Calculated properties

Within r²SCAN, intermetallic CaVRh$_2$ (P4/mmm) is found to have a cell volume per atom of 16.6 Å³/atom.

Within DFT-LDA, AgBrCl (P2$_1$/m) (remark: doubtful: it relaxed to a cell whose proportions differ from the given one's by over 8%) is found to have a cell volume per atom of 22.3 Å³/atom.

Within HSE, NaTbS2 (R-3m) is found to have a cell volume per atom of 23.0 Å³/atom.

Within r²SCAN, the lithium lutetium carbide LiLuC (F$\bar{4}$3m) is found to have a cell volume per atom of 14.1 Å³/atom.

Within GGA-PBEsol, ordered Cs$_{0.2}$Rb$_{0.8}$Br (Immm) is found to have a cell volume per atom of 41.4 Å³/atom.

Ba6Sn3Al2In (Cm) was studied in r²SCAN, where its cell volume per atom equals 44.9 Å³/atom.

Within GGA-PBEsol, the lanthanum silver cadmium arsenide LaAgCdAs$_2$ (P3m1) is found to have a cell volume per atom of 23.3 Å³/atom.

Ag2ScBO4 (I-4) was studied in r²SCAN, where its cell volume per atom equals 12.1 Å³/atom.